crystal & space group & system & theory & result \\
\hline
α-zinc metaphosphate & - & for T = 300 K & DFT-r2SCAN & cutoff frequency for 50% of the phonon heat transport 88 cm⁻¹; cutoff frequency for 90% of the phonon heat transport 475 cm⁻¹ \\
sodium cuprate(III) (NaCuO$_2$) & C2/m & for T = 600 K & DFT-r2SCAN & cutoff frequency for 50% of the phonon heat transport 121 cm⁻¹; cutoff frequency for 90% of the phonon heat transport 294 cm⁻¹ \\
ottemannite tin sesquisulfide & Pnma & for T = 600 K & r²SCAN+rVV10 & cutoff frequency for 50% of the phonon heat transport 48 cm⁻¹; cutoff frequency for 90% of the phonon heat transport 124 cm⁻¹ \\
Al$_5$P$_3$S$_3$ & Pmm2 & for T = 300 K & DFT-r2SCAN & cutoff frequency for 50% of the phonon heat transport 76 cm⁻¹; cutoff frequency for 90% of the phonon heat transport 182 cm⁻¹ \\
CeLi$_3$Sb$_2$ & P$\bar{3}$m1 & for T = 600 K & DFT-r2SCAN & cutoff frequency for 50% of the phonon heat transport 46 cm⁻¹; cutoff frequency for 90% of the phonon heat transport 86 cm⁻¹ \\
ZrBaN$_2$ & P4/nmm & for T = 300 K & DFT-r2SCAN & cutoff frequency for 50% of the phonon heat transport 84 cm⁻¹; cutoff frequency for 90% of the phonon heat transport 444 cm⁻¹ \\
BaLaAgTe2S & Cmcm & at 300 K & r²SCAN+rVV10 & cutoff frequency for 50% of the phonon heat transport 36 cm⁻¹; cutoff frequency for 90% of the phonon heat transport 93 cm⁻¹ \\
MnPO$_4$F & P$\bar{1}$ & for T = 300 K & r²SCAN+U & cutoff frequency for 50% of the phonon heat transport 89 cm⁻¹; cutoff frequency for 90% of the phonon heat transport 251 cm⁻¹ \\
CrAlNiO$_4$ & P4$_1$22 & for T = 600 K & r²SCAN+U & cutoff frequency for 50% of the phonon heat transport 89 cm⁻¹; cutoff frequency for 90% of the phonon heat transport 162 cm⁻¹ \\
MoCa$_2$O$_5$ & C2 & for T = 300 K & DFT-r2SCAN & cutoff frequency for 50% of the phonon heat transport 61 cm⁻¹; cutoff frequency for 90% of the phonon heat transport 235 cm⁻¹ \\
AlGaZnTe$_4$ & I$\bar{4}$ & for T = 300 K & r²SCAN+rVV10 & cutoff frequency for 50% of the phonon heat transport 34 cm⁻¹; cutoff frequency for 90% of the phonon heat transport 69 cm⁻¹ \\
MoVFeO$_7$ & P$\bar{1}$ & for T = 300 K & r²SCAN+U & cutoff frequency for 90% of the phonon heat transport 333 cm⁻¹ \\
manganese distannide (MnSn$_2$) & I4/mcm & for T = 300 K & DFT-r2SCAN & cutoff frequency for 50% of the phonon heat transport 42 cm⁻¹; cutoff frequency for 90% of the phonon heat transport 105 cm⁻¹ \\
CrPS4 & C2/m & at 300 K & r²SCAN+rVV10 & cutoff frequency for 50% of the phonon heat transport 54 cm⁻¹; cutoff frequency for 90% of the phonon heat transport 145 cm⁻¹ \\
CaCu2O4 & I41/a & at 600 K & DFT-r2SCAN & cutoff frequency for 50% of the phonon heat transport 80 cm⁻¹; cutoff frequency for 90% of the phonon heat transport 180 cm⁻¹ \\
PdTiTeO6 & P-31c & at 600 K & DFT-r2SCAN & cutoff frequency for 50% of the phonon heat transport 65 cm⁻¹; cutoff frequency for 90% of the phonon heat transport 176 cm⁻¹ \\